Calculations on Ag2PbNpCl8 (space group P-1) with r2SCAN+U yield a volume of 29 Å³/atom.
Calculations on the (112) surface of K4Li3Tl2Ga3F18 (space group Immm) with r²SCAN yield a surface energy of 0.5 J/m2.
With r²SCAN, we obtain for W5Mo (space group Cmmm, no. 65) an interband ε2 (0.5 eV) of 25, an interband ε2 (0.75 eV) of 30, an interband ε2 (1 eV) of 21, an interband ε2 (1.25 eV) of 18, an interband ε2 (1.5 eV) of 19 and an interband ε2 (2 eV) of 25.
With r²SCAN, we obtain for glassy Ca70Ti20La10 (remark: a learned potential made the glass; the alloy has partly unmixed; some cells are partly ordered; not converged) a thermopower at 300 K of 3.0 μV/K.
Calculations on Ga3AlSb4 (space group P-43m, no. 215) with r2SCAN+rVV10 yield an energy above hull of 2 meV/atom, a cohesive energy of 3.21 eV/atom, a density of 5.24 g/cm³ and a formation energy with spin-orbit coupling of -0.211 eV/atom.
Calculations on Na3VO4 (sodium orthovanadate) (space group Pmn21, no. 31) with HSE yield a theoretical band gap of 5.8 eV.
With HSE, we obtain for the (011) facet of BPS4 (boron thiophosphate) (space group I222, no. 23) (S-terminated, with S and BP beneath, from the bulk band edges) a surface ionization energy of 6.5 eV.
With r²SCAN, we obtain for Y2Pd5Ag (space group Pbam) an absorption of a small sphere in water (400 to 700 nm) of 9.9 μm²/μm³ and an absorption of a small sphere in water (700 to 1350 nm) of 2.7 μm²/μm³.